First-principles data

formula	space group	system	theory	remark	result	observed
TiIr4Cu	F-43m	-	HSE06	-	calculated electronic band gap 0.00 eV	-
FrGdZnTe3	Cmcm	-	r²SCAN+rVV10	-	total magnetic moment per atom 0.00 Bohr magnetons per atom	-
BaGa2Ge2O8	C2/c	-	r2SCAN	-	elastic constant C44 18.3 GPa; elastic constant C55 32.8 GPa; elastic constant C66 19.6 GPa; elastic constant C15 8.2 GPa; elastic constant C25 -13.8 GPa; elastic constant C35 0.0 GPa	-
ordered Ga0.875Al0.125Sb	F-43m	Sb-on-Ga antisite, 4a site at (0, 0, 0)	HSE06	further charges may be stable	transition level ε(+2/+1) measured from the VBM 0.45 eV; transition level ε(+2/+1) measured down from the CBM 0.48 eV; transition level ε(+1/0) measured from the VBM 0.82 eV; transition level ε(+1/0) measured down from the CBM 0.11 eV	-
Sr5Ga5Si	P-6m2	-	r2SCAN	-	4s-projected electron count per Ga site in the occupied bands 1.2; occupied Ga 4s band center relative to the Fermi level -6.05 eV; 4p-projected electron count per Ga site in the occupied bands 2.6; occupied Ga 4p band center relative to the Fermi level -2.50 eV; 3p-projected electron count per Si site in the occupied bands 4.1; occupied Si 3p band center relative to the Fermi level -1.20 eV	-
TaW2MoAs4	Amm2	-	PET-MAD-S 1.6 (machine-learned potential)	-	E_form -0.15 eV/atom	-
(C6H18N2)Cl2	P-1	-	HSE06	-	calculated electronic band gap 6.96 eV	-
La2PtAs	Cmcm	-	r²SCAN+rVV10	-	PDOS(E_F) of lanthanum 5d orbitals per eV per atom of La 1.01; PDOS(E_F) of lanthanum 4f orbitals per eV per atom of La 0.080; PDOS(E_F) of platinum 5d orbitals per eV per atom of Pt 0.15; PDOS(E_F) of arsenic 4s orbitals per eV per atom of As 0.006; PDOS(E_F) of arsenic 4p orbitals per eV per atom of As 0.092	-
GdNiBi	F-43m	-	r2SCAN	may be too low, without LO-TO splitting	maximum phonon frequency 160 cm^-1	-
BaBe2Si2O7	Pmn21	Si-site vacancy	r²SCAN with HSE06 band edges	further charges may be stable	zero-phonon transition energy for hole capture by the q = -3 defect 4.19 eV; E_rel (h⁺ capture at q = -3) 2.71 eV; average phonon energy for hole capture in charge state -3 27 meV; lower-bound estimate of the Huang–Rhys parameter S for hole trapping in charge state -3 100.4; classical energy barrier for hole capture by multiphonon emission at charge -3 0.20 eV; free-to-bound emission peak (radiative hole capture, initial q = -3) 1.48 eV	-
(312)-oriented WTc4 surface	I4/m	-	r2SCAN	-	surface energy per unit area 2.84 J/m^2	-
CdSnP2(100) grown on PbS(100)	-	-	r²SCAN+rVV10	-	interface separation energy 0.42 J/m^2; smallest cross-interface atomic separation 2.13 angstrom; interface dipole 0.89 eV	-
C14H7NaO8	P-1	-	r²SCAN+rVV10	-	elastic constant C11 38.1 GPa; elastic constant C12 16.5 GPa; elastic constant C13 17.8 GPa; elastic constant C22 31.4 GPa; elastic constant C23 23.3 GPa; elastic constant C33 66.4 GPa	-
BaGe	Cmcm	-	r2SCAN	-	mean Ba Bader volume 31.3 Å3; mean Ge Bader volume 34.9 Å3	-
CrO2(100) grown on Ru2Si(010)	-	-	r²SCAN+rVV10	-	interface separation energy 2.68 J/m^2; smallest cross-interface atomic separation 1.72 angstrom; contact potential difference Φ(CrO2) − Φ(Ru2Si) 1.46 eV	-
Fr2Cu2VTe4	C222	-	r²SCAN+rVV10	-	PDOS(E_F) of copper 3d orbitals per eV per atom of Cu 0.11; PDOS(E_F) of vanadium 3d orbitals per eV per atom of V 1.34; PDOS(E_F) of tellurium 5s orbitals per eV per atom of Te 0.004; PDOS(E_F) of tellurium 5p orbitals per eV per atom of Te 0.19	-
Nb2Ru5GaB2	P4/mbm	ruthenium-99 Mössbauer spectra	r2SCAN	-	average isomer shift relative to Ru metal -0.22 mm/s	-
FeCoB amorphous alloy (atomic ratio Fe:Co:B = 81:8:11)	-	-	r2SCAN	a learned potential made the glass	mass per unit volume 7.563 g cm⁻³; mean coordination number (MCN) 12.369; mean bond length ⟨d⟩ 2.522 angstrom; energy of formation 0.077 eV/atom	-
Ti2Pt2In	-	slab cut parallel to the (100) plane, ca. 7 Å thick, in the ordered crystal's own setting, outermost Pt sites occupied by Au	HSE06	-	density of states within about 0.2 eV of the Fermi energy 0.744 states/eV per atom	-
SrPtWO6	P312	-	r2SCAN	-	vibrational Helmholtz energy A_vib at 50 K 67 meV/atom; vibrational Helmholtz energy A_vib at 100 K 64 meV/atom; vibrational Helmholtz energy A_vib at 200 K 53 meV/atom; vibrational Helmholtz energy A_vib at 298 K 35 meV/atom; vibrational Helmholtz energy A_vib at 600 K -56 meV/atom; vibrational Helmholtz energy A_vib at 1000 K -233 meV/atom	-
ordered Zr0.5Ti0.5Fe	Fm-3m	-	r2SCAN	-	L* 77; a* -1; CIELAB yellow-blue coordinate b* 0.00; chroma C* 1	-
Hg	Cmmm	-	r2SCAN	metallic, and in good metals electrons carry most of the heat	Pugh's ratio B/G 7.09; v_l 1.67 km/s; sound velocity v_T (shear mode) 0.57 km/s; Debye velocity 0.65 km/s; Debye temperature 65 K; minimum lattice thermal conductivity 0.18 W m⁻¹ K⁻¹	Hg (solid): Debye temperature 71.9 K (low temperature limit); Hg (solid, R-3m): longitudinal speed of sound 1.7 km/s (solid, probably near melting point)
Sc4PtAgAu2	R-3m	-	r2SCAN	-	nearest-neighbour Sc–Pt distance 2.80 angstrom; nearest-neighbour Sc–Au distance 2.83 angstrom; nearest-neighbour Sc–Ag distance 2.96 angstrom	-
InAlCr2O6	R3	-	r²SCAN + SOC	-	total spin magnetisation (μ₀M_spin) 0.69 T	-